First-principles data

## Sc₅YO₉ (#157)
OFR2 results
unit cell volume: 169.5 Å³
number of atoms in the cell: 15

## SrCaCd₄P₄ (#12)
LDA results
unit cell volume: 433.1 Å³
number of formula units Z: 2

## Cs₃MnCl₆ (#139)
r2SCAN+U+rVV10 results
unit cell volume (20 atoms): 695.8 Å³

## RbNaBr2 (P4/mmm)
PET-OMAD-S (machine-learned potential) results
unit cell volume (4 atoms): 137.6 Å³
volume per atom: 34.40 Å³

## Mg4PtZn (F-43m)
r2SCAN results
unit cell volume: 1806 Å³
number of atoms in the cell: 96
volume per atom: 18.81 Å³

## FeTaO₄ (#13)
r2SCAN+U+rVV10 results
unit cell volume (12 atoms): 130.3 Å³
volume per atom: 10.86 Å³

## HfZn2Al (P4/mmm)
r2SCAN results
unit cell volume (Z = 1): 64.44 Å³

## MnS (Fm-3m)
PBEsol results
remark: not the ground state
unit cell volume (Z = 4): 121.3 Å³
volume per atom: 15.16 Å³